First-principles data

1. LiNbO3-type ZnPbO₃: r²SCAN50 conventional cell volume (hexagonal axes) 347.6 Å³, number of atoms in the cell 30
2. K₃NbTe₄ [Pnma]: r²SCAN+rVV10 conventional cell volume 1232 Å³, number of atoms in the cell 32, volume per atom 38.49 Å³